Li3Al2CrO6 [C2/m] by r2SCAN+U → splitting between the top valence band and the next same-spin band 0.13 eV
Mn15O20Br6 [Fm-3m] by r2SCAN+U → splitting between the top valence band and the next same-spin band 0.19 eV